DFT results

Calculations on the Mn-Fe-Sn compound Mn2FeSn3 (space group Cmmm, no. 65) with r2SCAN+DMFT at 600 K with a fixed double counting yield a relative resistivity variation (assumed scattering rate 1/τ → 0.1/τ) of 4 %, a paramagnetic PF (DMFT, 600 K) of 0.6 μW/(cm K²) and a κel (DMFT, PM phase, T = 600 K) of 6.7 W/(m·K).

With r2SCAN+DMFT at 600 K with a fixed double counting, we obtain for Fe4Ni5 (space group I4/mmm) a relative resistivity variation (assumed scattering rate 1/τ → 0.1/τ) of 6 %, a paramagnetic PF (DMFT, 600 K) of 0.1 μW/(cm K²) and a κel (DMFT, PM phase, T = 600 K) of 17.6 W/(m·K).

With r2SCAN+DMFT at 600 K with a fixed double counting, we obtain for Mn5Ga2Si (space group I4/mmm) a relative resistivity variation (assumed scattering rate 1/τ → 0.1/τ) of 3 %, a paramagnetic PF (DMFT, 600 K) of 0.0 μW/(cm K²) and a κel (DMFT, PM phase, T = 600 K) of 9.2 W/(m·K).

With r2SCAN+DMFT at 600 K with a fixed double counting, we obtain for ordered CoGa0.5Al0.5 (space group P4/mmm, no. 123) a relative resistivity variation (assumed scattering rate 1/τ → 0.1/τ) of 84 %.

With r2SCAN+DMFT at 600 K with a fixed double counting, we obtain for the manganese cobalt silicide Mn3CoSi (space group P213, no. 198) a relative resistivity variation (assumed scattering rate 1/τ → 0.1/τ) of 1 %, a paramagnetic PF (DMFT, 600 K) of 0.0 μW/(cm K²) and a κel (DMFT, PM phase, T = 600 K) of 9.4 W/(m·K).